DFT results

compound	space group	system	functional	calculated band gap [eV]
AgY₄La₃	P4/mmm	-	r²SCAN	0.00
rubidium hexafluoroplatinate(IV)	P3̄m1	-	HSE06	4.93
Ga₂MgGeN₄	I4̄2m	-	r²SCAN	2.62
ordered Hf₀.₅Ti₁.₅N	P3̄m1	-	HSE06	0.00
Cr₃VNb₂W₂C₆	Pm	-	HSEsol	0.00
VGaO₃	P6₃/mmc	-	r2SCAN+U	1.31
C₁₂H₄P₂Se₂	P1̄	-	r2SCAN+rVV10	0.64
Sr2Zn7In	P-4m2	-	r²SCAN	0.00
Pt2Pd3Zn2	C2/m	(100) surface, 13.1 Å film	GGA-PBEsol	0.00
V₃NbMn₂O₁₂	C2/m	-	r2SCAN+U	1.24
PdPtGe	P4/nmm	on the lattice of PdNiGe	GGA-PBEsol	0.00
Mn₃CoFe₂	P2/m	under biaxial strain of -0.5% in the (010) plane	optB86b-vdW	0.00
AlGa₂NiIr₂Ti₃	Amm2	-	SOGGA11	0.00
TiKCsSeS₂	C2/m	-	HSE06	2.24
CeSbN	P4/nmm	-	HSE06	0.00
CaI₂·6H₂O	P321	-	HSE06	4.34